Formula, Symmetry, System, Theory, Result
Mn3(P2O7)2, P-1, -, r²SCAN+U, magnetic moment 0.6 μB/atom
Pb3STe2, No. 71, -, DFT (r2SCAN), calculated smallest direct gap 0.818 eV
NaNbS6, No. 9, -, DFT (r2SCAN), elastic constant (C44) 11.8 GPa; elastic constant (C55) 16.2 GPa; elastic constant (C66) 11.2 GPa; elastic constant (C15) 3.4 GPa; elastic constant (C25) -1.0 GPa; elastic constant (C35) -2.1 GPa
LaThVN4, No. 63, -, DFT (r2SCAN), formation energy -1.6 eV/atom
AgRh(SO4)2(001), No. 12, "top layer half a plane of Ag, then O, from the bulk band edges", DFT (r2SCAN), surface ionization energy 5.6 eV
WMnB, Pnma, -, DFT (r2SCAN), states at the Fermi level 0.30 per eV per atom
LaCuZnFeO6, No. 7, -, r²SCAN+U shifted to the HSE06 gap, calculated onset above band gap 0.02 eV; onset of direct absorption at 10 per μm 1.70 eV; direct absorption at 589 nm 42 per μm; efficiency of an ideal solar cell 0.5 μm thick by direct absorption 32.2 %
HfFe3Ge2, No. 194, -, DFT (r2SCAN), colour CIELAB (L*) 78; colour CIELAB (a*) 2; colour CIELAB (b*) 6; colour CIELAB (C*) 6